## In3AgTe4 in P-4m2, tetragonal
r2SCAN+rVV10 results
electric field gradient Vzz at Ag: -2.54 ×10²¹ V/m²
EFG asymmetry (Ag): 0.00